First-principles data

compound, symmetry, method, result
CeNi(BO3)2, R-3, r2SCAN+U, "volume of the unit cell (hexagonal axes, 30 atoms) 318.3 Å³"
copper scandium gallium oxide (Cu2ScGaO4), P-3m1, SevenNet-l3i5 (machine-learned potential), unit cell volume 97.46 Å³; number of atoms in the cell 8
Ta-Ir-Al compound Ta3Ir4Al, P4/mmm, DFT-PBEsol, unit cell volume 120.3 Å³; number of atoms in the cell 8
CoGe3, P42/mnm, SevenNet-l3i5 (machine-learned potential), unit-cell volume (16 atoms) 274.6 Å³
Ru2AgCu3, Amm2, SevenNet-0 (machine-learned potential), volume of the unit cell 166.6 Å³; number of formula units Z 2
nickel gallium oxide (Ni2GaO4), Pmma, DFT-r2SCAN, unit cell volume (Z = 6) 414.1 Å³
bismuth vanadium selenide (BiVSe4), Pnna, SevenNet-l3i5 (machine-learned potential), cell volume 605.2 Å³; number of atoms in the cell 24
GeTe, Pnma, r2SCAN+D4, conventional cell volume 229.6 Å³; number of atoms in the cell 8
barium magnesium gold silicide (BaMgAuSi2), I-4m2, DFT-r2SCAN, cell volume (10 atoms) 219.4 Å³; volume per atom 21.94 Å³
barium magnesium arsenide (BaMg2As2), I4/mmm, DFT-r2SCAN, volume of the unit cell (Z = 2) 258.9 Å³; volume per atom 25.89 Å³
Heusler MgNi2Sb, -, r2SCAN+rVV10, unit cell volume 225.8 Å³; number of atoms in the cell 16
Rb2GeBr6, P63mc, r2SCAN+rVV10, unit cell volume (18 atoms) 561.4 Å³; volume per atom 31.19 Å³